Simulation summary

| formula | space group | method | volume per atom [Å³ per atom] |
|---|---|---|---|
| Ca2CoO6Sc | P21/c, #14 | r²SCAN+U | 11.1 |